Simulation summary

With PET-OMAD-S (machine-learned potential), we obtain for Sc6Ir5Pt (Cmmm) a unit cell volume (24 atoms) of 393.2 Å³.
Calculations on Pb3SnS4 (lead tin sulfide) (No. 123) with HISS yield a volume of the unit cell of 207.1 Å³ and a number of formula units Z of 1.
With r²SCAN+rVV10, we obtain for NiPdO4 (P2/m) a unit cell volume of 56.46 Å³ and a number of atoms in the cell of 6.
With DFT (r2SCAN), we obtain for TaVGe2 (tantalum vanadium germanide) (No. 11) a cell volume V (Z = 2) of 134.2 Å³.
Calculations on LaZrSbO6 (No. 149) with PBE0 yield a volume of the conventional unit cell (9 atoms) of 130.0 Å³ and a volume per atom of 14.45 Å³.
With DFT-PBEsol, we obtain for Cs2HgGeBr6 (No. 123) a unit cell volume (20 atoms) of 667.6 Å³.
With LAK, we obtain for CuCNTe (No. 186) a cell volume (8 atoms) of 196.3 Å³.
With SevenNet-0+D3(BJ) (machine-learned potential), we obtain for Al2TaNbO8 (Cm) a unit cell volume of 287.3 Å³ and a number of atoms in the cell of 24.
With PET-MAD-S 1.6+D3(BJ) (machine-learned potential), we obtain for Sc2GaIn3N6 (scandium gallium indium nitride) (No. 8) a volume of the unit cell of 275.9 Å³ and a number of formula units Z of 2.
With DFT (r2SCAN), we obtain for cubic SrVO3 (No. 221) a unit cell volume (5 atoms) of 56.65 Å³ and a volume per atom of 11.33 Å³.
Calculations on Y2ZnSe (yttrium zinc selenide) (No. 166) with DFT (r2SCAN) yield a unit cell volume (hexagonal axes) of 295.3 Å³, a number of atoms in the cell of 12 and a volume per atom of 24.61 Å³.
Calculations on NaCuIn2Se4 (sodium copper indium selenide) (No. 39) with DFT-PBEsol yield a volume of the conventional unit cell of 866.6 Å³, a number of atoms in the cell of 32 and a volume per atom of 27.08 Å³.
With DFT (r2SCAN), we obtain for ordered In0.75Al0.25N (No. 6) a unit cell volume of 113.5 Å³ and a number of atoms in the cell of 8.
With DFT-PBEsol, we obtain for the Li-Mg-Mn-Pd compound Li2MgMnPd4 (No. 166) a unit cell volume (hexagonal axes, Z = 3) of 333.0 Å³.
With DFT-PBEsol, we obtain for the Au-Ag-In compound Au3AgIn2 (No. 156) a volume of the conventional unit cell (Z = 1) of 114.1 Å³.
With DFT (r2SCAN), we obtain for ZrMoSb4 (zirconium molybdenum antimonide) (No. 8) a volume of the conventional unit cell (12 atoms) of 280.8 Å³ and a volume per atom of 23.40 Å³.